{"formula": "GaFeCsF6", "sg": "P312", "case": "(11-20)-oriented surface, 10.8 Å film", "xc": "r2SCAN+rVV10", "surface electron affinity [eV]": 3.10}
{"formula": "HgNa6Cl8", "sg": "Fm-3m", "xc": "DFT (r2SCAN)", "shear modulus [GPa]": 13.4, "Young's modulus [GPa]": 33.6, "Poisson ratio": 0.25, "density [g/cm³]": 2.92, "hydrostatic bulk modulus [GPa]": 22.8, "universal anisotropy index": 0.19}
{"formula": "Mo4ThRb4O16", "sg": "C2/c", "case": "O vacancy (V_O), site 8f at 0.18 0.29 0.08", "xc": "hybrid DFT (HSE06)", "remark": "further charges may be stable", "transition level above valence band (+2/+1) [eV]": 3.09, "transition level below conduction band (+2/+1) [eV]": 2.06, "transition level above valence band (+1/0) [eV]": 4.24}
{"formula": "AuCoMn2", "sg": "P4/nmm", "case": "(001)-oriented surface, slab: large", "xc": "DFT (r2SCAN)", "adsorption energy of H by r2SCAN [eV]": 0.19, "adsorption energy of O by r2SCAN [eV]": 2.08, "adsorption energy of H less that of O by r2SCAN [eV]": -1.89}
{"formula": "PaCe2Li3S6", "sg": "C2/m", "xc": "DFT (r2SCAN)", "site moments (Ce) [μB]": 1.11, "site moments (Pa) [μB]": 1.07}
{"formula": "KIO3", "sg": "R3c", "xc": "DFT (r2SCAN)", "electron Frohlich coupling": 3.89, "electron polaron binding [meV]": 117, "electron polaron mass [m_e]": 1.7, "hole Frohlich coupling": 4.97, "hole polaron binding [meV]": 152, "hole polaron mass [m_e]": 4.1}
{"formula": "ThPbI6", "sg": "P-31c", "case": "at 300 K", "xc": "r2SCAN+rVV10", "frequency below which heat is carried in 100 nm grains (50%) [cm-1]": 20, "frequency below which heat is carried in 100 nm grains (90%) [cm-1]": 111}
{"formula": "tetragonal Sr2TiO4(001)/rock-salt MgO(100) interface", "xc": "r2SCAN+rVV10 with HSE06 band edges", "valence offset (film less substrate) [eV]": 0.36, "conduction offset (film less substrate) [eV]": -2.80}
{"formula": "Mo2NpLi2O10", "sg": "P-1", "xc": "r2SCAN+U", "volume [Å³/atom]": 15.0}
{"formula": "Zr4N2O5", "sg": "I4cm", "case": "+1% biaxial strain in the (110) plane", "xc": "hybrid DFT (HSE06)", "calculated band gap [eV]": 3.58}
{"formula": "gamma-AlTi", "xc": "WC", "lowest optical phonon at the zone centre (negative if imaginary) [cm⁻¹]": 268.9}
{"formula": "alpha-VSr2O4", "xc": "r2SCAN+U", "highest phonon frequency [cm-1]": 777, "highest longitudinal phonon frequency at gamma [cm-1]": 682, "mean phonon frequency [cm-1]": 303, "Debye temperature of the mean phonon frequency [K]": 581, "widest phonon gap [cm-1]": 0, "zero point energy [meV/atom]": 56.3}